- CdPtF6 (P-31c): r2SCAN electron DOS mass m_de 4.3 m₀, conduction band effective density of states N_c at room temperature 2.2e+20 cm^-3, energy difference between the first and second conduction bands 0.11 eV, hole effective mass m_h* 8.3 m₀, density-of-states mass m_d* for holes 17 m₀, effective DOS N_v (T = 300 K) 1.7e+21 cm^-3
- C4H16B5NO11 (P1): r2SCAN+rVV10 electron DOS mass m_de 0.72 m₀, conduction band effective density of states N_c at room temperature 1.5e+19 cm^-3, energy difference between the first and second conduction bands 1.14 eV, hole effective mass m_h* 15 m₀, density-of-states mass m_d* for holes 12 m₀, effective DOS N_v (T = 300 K) 1e+21 cm^-3
- Nb5O12F (Pmma): r2SCAN electron DOS mass m_de 1.5 m₀, conduction band effective density of states N_c at room temperature 4.6e+19 cm^-3, energy difference between the first and second conduction bands 0.00 eV, hole effective mass m_h* 2.8 m₀, density-of-states mass m_d* for holes 3.8 m₀, effective DOS N_v (T = 300 K) 1.9e+20 cm^-3
- C10H10CdCl2N2 (P21/c): r2SCAN+rVV10 electron DOS mass m_de 5.0 m₀, conduction band effective density of states N_c at room temperature 2.8e+20 cm^-3, energy difference between the first and second conduction bands 0.00 eV, hole effective mass m_h* 2.5 m₀, density-of-states mass m_d* for holes 5.4 m₀, effective DOS N_v (T = 300 K) 3.2e+20 cm^-3
- Na3TiCl7 (Cm): r2SCAN+rVV10 electron DOS mass m_de 7.0 m₀, conduction band effective density of states N_c at room temperature 4.7e+20 cm^-3, energy difference between the first and second conduction bands 0.01 eV, hole effective mass m_h* 2.1 m₀, density-of-states mass m_d* for holes 6.7 m₀, effective DOS N_v (T = 300 K) 4.4e+20 cm^-3
- Ti2Si2O7 (C2/m): r2SCAN+U electron DOS mass m_de 7.6 m₀, conduction band effective density of states N_c at room temperature 5.2e+20 cm^-3, energy offset of the next same-spin conduction band 0.06 eV, hole effective mass m_h* 19 m₀, density-of-states mass m_d* for holes 22 m₀, effective DOS N_v (T = 300 K) 2.5e+21 cm^-3
- FrTmHgSe3 (Cmcm): r2SCAN+rVV10 electron DOS mass m_de 0.26 m₀, conduction band effective density of states N_c at room temperature 3.3e+18 cm^-3, energy difference between the first and second conduction bands 0.86 eV, hole effective mass m_h* 0.67 m₀, density-of-states mass m_d* for holes 1.1 m₀, effective DOS N_v (T = 300 K) 3e+19 cm^-3
- C16H13BrFN3O2S (P-1): r2SCAN+rVV10 electron DOS mass m_de 6.2 m₀, conduction band effective density of states N_c at room temperature 3.9e+20 cm^-3, energy difference between the first and second conduction bands 0.08 eV, hole effective mass m_h* 16 m₀, density-of-states mass m_d* for holes 9.3 m₀, effective DOS N_v (T = 300 K) 7.1e+20 cm^-3
- MgMnIn2Br6 (P-1): r2SCAN+U+rVV10 electron DOS mass m_de 0.44 m₀, conduction band effective density of states N_c at room temperature 7.2e+18 cm^-3, energy offset of the next same-spin conduction band 0.22 eV, hole effective mass m_h* 2.2 m₀, density-of-states mass m_d* for holes 4.0 m₀, effective DOS N_v (T = 300 K) 2e+20 cm^-3
- Na3SmEr2Te6 (C2/m): r2SCAN+rVV10 electron DOS mass m_de 1.3 m₀, conduction band effective density of states N_c at room temperature 3.5e+19 cm^-3, energy difference between the first and second conduction bands 0.30 eV, hole effective mass m_h* 0.52 m₀, density-of-states mass m_d* for holes 1.0 m₀, effective DOS N_v (T = 300 K) 2.6e+19 cm^-3
- RbAgPtBr6 (P312): r2SCAN+rVV10 electron DOS mass m_de 7.7 m₀, conduction band effective density of states N_c at room temperature 5.4e+20 cm^-3, energy difference between the first and second conduction bands 0.07 eV, hole effective mass m_h* 8.9 m₀, density-of-states mass m_d* for holes 8.8 m₀, effective DOS N_v (T = 300 K) 6.6e+20 cm^-3
- Ba2V3O8(OH) (P21/m): r2SCAN+U electron DOS mass m_de 10 m₀, conduction band effective density of states N_c at room temperature 8.5e+20 cm^-3, energy offset of the next same-spin conduction band 0.52 eV, density-of-states mass m_d* for holes 21 m₀, effective DOS N_v (T = 300 K) 2.4e+21 cm^-3, ΔE to next VB (same spin) 0.20 eV
- Ba2PuS6 (P42/nmc): r2SCAN+rVV10 electron DOS mass m_de 21 m₀, conduction band effective density of states N_c at room temperature 2.4e+21 cm^-3, energy offset of the next same-spin conduction band 0.00 eV, hole effective mass m_h* 1.6 m₀, density-of-states mass m_d* for holes 4.0 m₀, effective DOS N_v (T = 300 K) 2e+20 cm^-3
- C12H8MnN10 (P-1): r2SCAN+rVV10 electron DOS mass m_de 4.5 m₀, conduction band effective density of states N_c at room temperature 2.4e+20 cm^-3, energy offset of the next same-spin conduction band 0.05 eV, hole effective mass m_h* 41 m₀, density-of-states mass m_d* for holes 12 m₀, effective DOS N_v (T = 300 K) 1.1e+21 cm^-3
- MgVN2 (P2/c): r2SCAN electron DOS mass m_de 1.8 m₀, conduction band effective density of states N_c at room temperature 6.1e+19 cm^-3, energy offset of the next same-spin conduction band 0.14 eV, hole effective mass m_h* 1.1 m₀, density-of-states mass m_d* for holes 1.4 m₀, effective DOS N_v (T = 300 K) 4.4e+19 cm^-3
- CaMg2TcN4 (Pmn21): r2SCAN electron DOS mass m_de 4.9 m₀, conduction band effective density of states N_c at room temperature 2.7e+20 cm^-3, energy offset of the next same-spin conduction band 0.00 eV, hole effective mass m_h* 5.3 m₀, density-of-states mass m_d* for holes 9.7 m₀, effective DOS N_v (T = 300 K) 7.6e+20 cm^-3